Simulation summary

[GAM] Fe3 O3 S2 Sr2 (Pbam, No. 55) (remark: other calculations of this phase find no net moment): magnetic moment per formula unit = 11.81 μB
[vdW-DF3-opt2] Fe2Mo3O8 (P63mc) (remark: in its own antiferromagnetic order): total spin moment = 0.00 μB/formula unit
[r2SCAN] Ba8 Hg1 O32 Sr7 (P1, No. 1): net moment = 0.00 μB/formula unit
[r2SCAN+rVV10] Ac2S3 (P-3m1): magnetic moment = 0.00 μB per formula unit
[r2SCAN] Al1 Ru4 Si3 (R3, No. 146): net magnetic moment = 0.00 μB/formula unit
[r2SCAN] Ge3 Sc2 Y3 (P63/mcm, No. 193) (remark: the magnetic order is undecided): net moment m per formula unit = 0.70 μ_B
[PBE] O8 Ta1 Ti3 (Immm, No. 71) (remark: another spin order may be lower): magnetic moment = 0.83 μB/formula unit
[r2SCAN] Ge1 N3 Ti4 (P63/mmc, No. 194): net magnetic moment = 0.00 μB/formula unit
[r2SCAN] Ti2Be2Ga (P4/mbm): total spin moment per formula unit = 0.00 μB
[r2SCAN] S1 Te7 V2 W2 (P3m1, No. 156) (remark: another spin order may be lower): total magnetic moment = 1.95 μB per formula unit
[r2SCAN] Mo3 Na2 Se4 (P-1, No. 2): magnetic moment = 0.00 μB/formula unit
[r2SCAN] B6 Ga5 O18 Sc1 (P-3, No. 147): total spin moment per formula unit = 0.00 μB
[r2SCAN] GaAlTe5 (I-4): total magnetization = 0.00 μB per formula unit
[HSE06] Cs3 Cu4 Ge4 Se12 Tl1 (P4cc, No. 103): magnetic moment = 0.00 μB per formula unit
[HSE06+D3] As1 K1 Sn1 (R3m, No. 160): total spin moment = 0.00 μB/formula unit
[r2SCAN] Ca1 F4 Sn1 (P4/nmm, No. 129): magnetic moment = 0.00 μB per formula unit
[PBEsol] Fe3 Ir1 Ni5 Pt3 (Pmmm, No. 47) (remark: another spin order may be lower): net moment per formula unit = 13.63 μB
[HSE06] Ba1 Ge1 Mo1 O6 (Fddd, No. 70): magnetic moment = 0.00 μB per formula unit
[r2SCAN+rVV10] Fe3 Ni1 Pt2 (C2/m, No. 12): total magnetic moment = 10.48 μB/formula unit
[LDA] Au2 Cr1 (P63/mmc, No. 194) (remark: not the ground state): total spin moment = 0.00 μB/formula unit
[r2SCAN+rVV10] epsilon-triiron nitride: net magnetic moment = 7.07 μB per formula unit
[HSE06] Gd2 Ge1 Ni8 Pb1 (Immm, No. 71) (remark: another spin order may be lower): total magnetic moment = 17.55 μB per formula unit
[r2SCAN] PrNiGe (P4/nmm) (remark: 4f moments left out): magnetic moment per formula unit = 0.00 μB
[r2SCAN] Fe1 Rh3 (I4/mmm, No. 139): magnetic moment = 0.00 μB per formula unit